Calculated properties

Compound; Symmetry; System; Functional; Remark; Result
triclinic GaPOS3; P1; -; r2SCAN meta-GGA; signs depend on the cell's orientation; "Pockels coefficient r62 0.87 pm/V; Pockels coefficient r32 -0.68 pm/V; Pockels coefficient r42 0.63 pm/V; Pockels coefficient r33 -0.51 pm/V; Pockels coefficient r61 0.36 pm/V; Pockels coefficient r21 0.26 pm/V"
FeCo2Ni; I-4m2; -; r2SCAN meta-GGA; -; "bandwidth of hyperbolic dispersion 0.00 eV; avg. Im ε_inter for λ from 800 to 2500 nm 27"
Ta2W2Ir; I4/mmm; -; PET-OMat-S (machine-learned potential); -; B_0 259 GPa
orthorhombic CaPd6Cu6; Immm; -; r2SCAN meta-GGA; -; "bandwidth of hyperbolic dispersion 0.00 eV; avg. Im ε_inter for λ from 800 to 2500 nm 29"
Ba3In2F12; P4/mbm; -; r2SCAN meta-GGA; -; B_0 66 GPa
tetragonal GaAlSb2; P-4m2; -; r²SCAN and r²SCAN+rVV10; -; "high-frequency dielectric constant 12.4; lattice contribution to the static dielectric constant 1.24; refractive index n 3.52; optical birefringence 0.003; reflectance R (hν < E_g) 0.311; electronic polarizability α_e 21.8 Å³ per formula unit"
CoMnCrO4; P4122; -; r²SCAN+U; -; ΔE to next VB (same spin) 0.01 eV
rhombohedral LiBiS2; R-3m; -0.75% (0001) biaxial strain; DFT-LDA; -; volume per atom 20 Å3/atom
monoclinic CdSbI; P2_1/m; -; HSE06 hybrid DFT; -; calculated E_g 1.0 eV
monoclinic CmCO; C2/m; -; r2SCAN meta-GGA; -; "average Bader charge of Cm 2.06 e; mean Bader effective charge Q_B of C -0.72 e; mean Bader effective charge Q_B of O -1.34 e"
tetragonal LiCo2F6; P4_2nm; -; r²SCAN+U; -; volume per atom 11 Å3/atom
monoclinic Rb3TaCO8; Cm; -; PET-MAD-S 1.6 (machine-learned potential); -; volume per atom 17 Å3/atom
orthorhombic RhAgCu5Al; Pmm2; under +1.12% shear between [010] and [001]; r2SCAN meta-GGA; -; "mean NN distance 2.542 Å; shortest Ag–X distance (X in the first shell) 2.595 Å; maximum first-shell Ag–neighbour separation r_max 2.725 Å"
orthorhombic MoWCo4Ni2; Cmmm; -2.4% (010) biaxial strain; r2SCAN meta-GGA; -; "unit-cell parameter a 4.980 Å; length of lattice vector b 7.179 Å; length of lattice vector c 4.981 Å; mass per unit volume 11.80 g/cm^3; mean NN distance 2.489 Å; shortest Mo–X distance (X in the first shell) 2.490 Å"
monoclinic La8NiCu2; C2/m; -; r2SCAN meta-GGA; -; enthalpy of formation -0.1 eV/atom
CsLuScF7; Amm2; -; r2SCAN meta-GGA; doubtful; m_e* 3.85 m_e